Computed values

According to CHGNet 0.3.0 (machine-learned potential), CdI2-type PdTe$_{2}$ has a volume of the conventional unit cell of 76.31 Å³, a number of formula units Z of 1 and a volume per atom of 25.44 Å³. According to r²SCAN+D3(BJ), In (No. 221) has a volume of the conventional unit cell of 27.17 Å³ and a number of atoms in the cell of 1. At the r²SCAN+rVV10 level, HfCO4 (I41/amd) shows a volume of the conventional unit cell (Z = 4) of 219.8 Å³. According to r²SCANh, ordered In$_{0.5}$Ga$_{0.5}$N (No. 156) has a volume of the conventional unit cell of 53.57 Å³ and a number of atoms in the cell of 4. According to LDA, Sr₂HfRuO₆ (C2/m) has a volume of the conventional unit cell (Z = 2) of 246.9 Å³ and a volume per atom of 12.34 Å³. According to HSE06, Rb$_{2}$Pb$_{2}$AsP (No. 160) has a volume of the conventional unit cell (hexagonal axes) of 624.1 Å³ and a number of formula units Z of 3. At the r²SCAN+D3(BJ) level, IrO$_{2}$ (No. 136) shows a volume of the conventional unit cell of 63.27 Å³ and a number of atoms in the cell of 6. According to r2SCAN, cubic diamond (C) has a volume of the conventional unit cell of 45.24 Å³ and a number of atoms in the cell of 8. According to r2SCAN, La2CuSbS5 (Ima2) has a volume of the conventional unit cell of 779.6 Å³, a number of formula units Z of 4 and a volume per atom of 21.66 Å³. According to r2SCAN, NbMo2Si6 (C222) has a volume of the conventional unit cell (Z = 2) of 246.5 Å³ and a volume per atom of 13.69 Å³. According to HSE06, PbSi$_{5}$C$_{4}$Ge$_{2}$ (No. 156) has a volume of the conventional unit cell (12 atoms) of 175.6 Å³ and a volume per atom of 14.63 Å³. According to r²SCAN+U, Na2NiTeO6 (P-31c) has a volume of the conventional unit cell of 231.2 Å³ and a number of formula units Z of 2. According to PET-OMat-S (machine-learned potential), Li$_{3}$LaBi$_{2}$ (No. 164) has a volume of the conventional unit cell of 148.2 Å³ and a number of atoms in the cell of 6. According to HSE03, Li$_{5}$Pd (No. 189) has a volume of the conventional unit cell of 97.46 Å³ and a number of formula units Z of 1. At the r2SCAN level, KAg$_{2}$HfF$_{8}$ (No. 2) shows a volume of the conventional unit cell of 190.9 Å³ and a number of atoms in the cell of 12. According to PBE, W₂NiBP₂ (C2/m) has a volume of the conventional unit cell of 316.3 Å³ and a number of atoms in the cell of 24. At the PBEsol level, ordered Zr$_{0.5}$Ti$_{0.5}$C (No. 166) shows a volume of the conventional unit cell (hexagonal axes) of 135.8 Å³ and a number of atoms in the cell of 12. At the PBE level, AlIn$_{5}$N$_{6}$ (No. 157) shows a volume of the conventional unit cell (12 atoms) of 180.2 Å³. At the HSE06 level, Ba$_{3}$Al$_{2}$Sb$_{4}$ (No. 62) shows a volume of the conventional unit cell of 1263 Å³ and a number of atoms in the cell of 36. According to r2SCAN, LiCuMnS$_{2}$ (No. 11) has a volume of the conventional unit cell of 166.4 Å³ and a number of formula units Z of 2. According to r2SCAN, Ba$_{8}$Ti$_{3}$Nb$_{4}$O$_{24}$ (No. 164) has a volume of the conventional unit cell (39 atoms) of 536.2 Å³. At the SevenNet-l3i5 (machine-learned potential) level, Fe$_{6}$Ga$_{2}$Al (No. 12) shows a volume of the conventional unit cell (18 atoms) of 225.4 Å³. At the r2SCAN level, ordered ZnSe$_{0.5}$Te$_{0.5}$ (No. 156) shows a volume of the conventional unit cell of 409.8 Å³, a number of atoms in the cell of 16 and a volume per atom of 25.62 Å³. According to r²SCAN+rVV10, Mg3La2O6 (R3m) has a volume of the conventional unit cell (hexagonal axes, Z = 3) of 500.1 Å³. According to CHGNet 0.3.0 (machine-learned potential), LaNbO$_{4}$ (No. 88) has a volume of the conventional unit cell of 348.0 Å³, a number of atoms in the cell of 24 and a volume per atom of 14.50 Å³. According to r²SCAN+rVV10, Cs$_{2}$TaBr$_{6}$ (No. 225) has a volume of the conventional unit cell (36 atoms) of 1219 Å³. At the PBEsol level, TiNbC (R3m) shows a volume of the conventional unit cell (hexagonal axes, 9 atoms) of 120.1 Å³. At the r²SCAN+SOC level, AgSn2 (Fm-3m) shows a volume of the conventional unit cell of 305.4 Å³ and a number of formula units Z of 4. According to r2SCAN, Mg$_{3}$Zn$_{2}$STe$_{4}$ (No. 8) has a volume of the conventional unit cell of 591.3 Å³, a number of atoms in the cell of 20 and a volume per atom of 29.57 Å³. According to PBEsol, Pt (Fm-3m) has a volume of the conventional unit cell of 59.90 Å³ and a number of atoms in the cell of 4. According to PET-OMat-S (machine-learned potential), PtTe2 (P-3m1) has a volume of the conventional unit cell (3 atoms) of 78.20 Å³ and a volume per atom of 26.07 Å³. At the PBE0 level, Na2ThF6 (P321) shows a volume of the conventional unit cell of 120.3 Å³ and a number of formula units Z of 1.